| crystal | space group | method | result |
|---|---|---|---|
| Sr2SnZrO6 | I4/m, No. 87 | MACE-MPA-0 (machine-learned potential) | unit-cell volume (20 atoms) 280.7 Å³ |
| Hf2NbN3 | P-3m1, No. 164 | PBE | cell volume V (Z = 1) 68.27 Å³ |